With r2SCAN, we obtain for In₆TeO₁₂ (space group R3̄) a per-axis rms displacement of In atoms from equilibrium at 0 K of 0.034 angstrom, a per-axis rms displacement of Te atoms from equilibrium at 0 K of 0.027 angstrom and a per-axis rms displacement of O atoms from equilibrium at 0 K of 0.055 angstrom.
With r2SCAN, we obtain for sodium electro-sodalite (Na₄Al₃Si₃O₁₂) a per-axis rms displacement of Na atoms from equilibrium at 0 K of 0.073 angstrom, a per-axis rms displacement of Al atoms from equilibrium at 0 K of 0.045 angstrom, a per-axis rms displacement of Si atoms from equilibrium at 0 K of 0.042 angstrom and a per-axis rms displacement of O atoms from equilibrium at 0 K of 0.060 angstrom.
With r2SCAN+rVV10, we obtain for AlSiSe (space group R3̄m) a per-axis rms displacement of Al atoms from equilibrium at 0 K of 0.053 angstrom, a per-axis rms displacement of Si atoms from equilibrium at 0 K of 0.051 angstrom and a per-axis rms displacement of Se atoms from equilibrium at 0 K of 0.044 angstrom.
Calculations on CsCr(CO₃)₂ (space group R3̄) with r2SCAN+U yield a per-axis rms displacement of Cs atoms from equilibrium at 0 K of 0.047 angstrom, a per-axis rms displacement of Cr atoms from equilibrium at 0 K of 0.039 angstrom, a per-axis rms displacement of C atoms from equilibrium at 0 K of 0.050 angstrom and a per-axis rms displacement of O atoms from equilibrium at 0 K of 0.059 angstrom.
Calculations on SrCuCr2O8 (space group P-1) with r2SCAN yield a per-axis rms displacement of Sr atoms from equilibrium at 0 K of 0.052 angstrom, a per-axis rms displacement of Cu atoms from equilibrium at 0 K of 0.044 angstrom, a per-axis rms displacement of Cr atoms from equilibrium at 0 K of 0.040 angstrom and a per-axis rms displacement of O atoms from equilibrium at 0 K of 0.064 angstrom.
With r2SCAN, we obtain for Ba3MgRhO6 (space group R-3c) a per-axis rms displacement of Ba atoms from equilibrium at 0 K of 0.035 angstrom, a per-axis rms displacement of Mg atoms from equilibrium at 0 K of 0.054 angstrom, a per-axis rms displacement of Rh atoms from equilibrium at 0 K of 0.031 angstrom and a per-axis rms displacement of O atoms from equilibrium at 0 K of 0.059 angstrom.
Calculations on Ba₃Ti₂O₇ (space group Fmm2) with r2SCAN yield a per-axis rms displacement of Ba atoms from equilibrium at 0 K of 0.035 angstrom, a per-axis rms displacement of Ti atoms from equilibrium at 0 K of 0.039 angstrom and a per-axis rms displacement of O atoms from equilibrium at 0 K of 0.058 angstrom.
With r2SCAN+rVV10, we obtain for Sr₃InP₃ (space group Pnma) a per-axis rms displacement of Sr atoms from equilibrium at 0 K of 0.044 angstrom, a per-axis rms displacement of In atoms from equilibrium at 0 K of 0.039 angstrom and a per-axis rms displacement of P atoms from equilibrium at 0 K of 0.053 angstrom.
With r2SCAN, we obtain for In6IrO12 (space group R-3) a per-axis rms displacement of In atoms from equilibrium at 0 K of 0.034 angstrom, a per-axis rms displacement of Ir atoms from equilibrium at 0 K of 0.025 angstrom and a per-axis rms displacement of O atoms from equilibrium at 0 K of 0.056 angstrom.
With r2SCAN, we obtain for TiNi₂Cu (space group Pmmn) a per-axis rms displacement of Ti atoms from equilibrium at 0 K of 0.042 angstrom, a per-axis rms displacement of Ni atoms from equilibrium at 0 K of 0.041 angstrom and a per-axis rms displacement of Cu atoms from equilibrium at 0 K of 0.040 angstrom.
With r2SCAN, we obtain for Th(AsO4)F (space group C2/m) a per-axis rms displacement of Th atoms from equilibrium at 0 K of 0.028 angstrom, a per-axis rms displacement of As atoms from equilibrium at 0 K of 0.034 angstrom, a per-axis rms displacement of O atoms from equilibrium at 0 K of 0.064 angstrom and a per-axis rms displacement of F atoms from equilibrium at 0 K of 0.072 angstrom.
Calculations on HfZr₃O₈ (space group P1) with r2SCAN yield a per-axis rms displacement of Hf atoms from equilibrium at 0 K of 0.027 angstrom, a per-axis rms displacement of Zr atoms from equilibrium at 0 K of 0.031 angstrom and a per-axis rms displacement of O atoms from equilibrium at 0 K of 0.053 angstrom.
With r2SCAN+U, we obtain for NiTiO3 (space group R3c) a per-axis rms displacement of Ni atoms from equilibrium at 0 K of 0.039 angstrom, a per-axis rms displacement of Ti atoms from equilibrium at 0 K of 0.038 angstrom and a per-axis rms displacement of O atoms from equilibrium at 0 K of 0.053 angstrom.
With r2SCAN+rVV10, we obtain for MnZrTe₃ (space group P2₁/m) a per-axis rms displacement of Mn atoms from equilibrium at 0 K of 0.053 angstrom, a per-axis rms displacement of Zr atoms from equilibrium at 0 K of 0.038 angstrom and a per-axis rms displacement of Te atoms from equilibrium at 0 K of 0.038 angstrom.
Calculations on Mg₂MnSbO₆ (space group P1) with r2SCAN+U yield a per-axis rms displacement of Mg atoms from equilibrium at 0 K of 0.049 angstrom, a per-axis rms displacement of Mn atoms from equilibrium at 0 K of 0.037 angstrom, a per-axis rms displacement of Sb atoms from equilibrium at 0 K of 0.028 angstrom and a per-axis rms displacement of O atoms from equilibrium at 0 K of 0.052 angstrom.
With r2SCAN, we obtain for Sr3Al2WO9 (space group P-3m1) a per-axis rms displacement of Sr atoms from equilibrium at 0 K of 0.038 angstrom, a per-axis rms displacement of Al atoms from equilibrium at 0 K of 0.043 angstrom, a per-axis rms displacement of W atoms from equilibrium at 0 K of 0.025 angstrom and a per-axis rms displacement of O atoms from equilibrium at 0 K of 0.055 angstrom.
Calculations on BaMg2 (space group P63/mmc) with r2SCAN yield a per-axis rms displacement of Ba atoms from equilibrium at 0 K of 0.047 angstrom and a per-axis rms displacement of Mg atoms from equilibrium at 0 K of 0.071 angstrom.
Calculations on Ti₃TaC₄ (space group Pm3̄m) with r2SCAN yield a per-axis rms displacement of Ti atoms from equilibrium at 0 K of 0.036 angstrom, a per-axis rms displacement of Ta atoms from equilibrium at 0 K of 0.025 angstrom and a per-axis rms displacement of C atoms from equilibrium at 0 K of 0.050 angstrom.
Calculations on BiGaO₃ (space group Pmc2₁) with r2SCAN yield a per-axis rms displacement of Bi atoms from equilibrium at 0 K of 0.032 angstrom, a per-axis rms displacement of Ga atoms from equilibrium at 0 K of 0.036 angstrom and a per-axis rms displacement of O atoms from equilibrium at 0 K of 0.056 angstrom.
With r2SCAN, we obtain for L12 Mn₃Rh (space group Pm3̄m) a per-axis rms displacement of Mn atoms from equilibrium at 0 K of 0.042 angstrom and a per-axis rms displacement of Rh atoms from equilibrium at 0 K of 0.035 angstrom.